{"compound": "Ir2Ag3PtNi2Al8", "space_group": "Amm2", "method": "PBEsol", "unit-cell volume [Å³]": 447.6, "number of formula units Z": 2}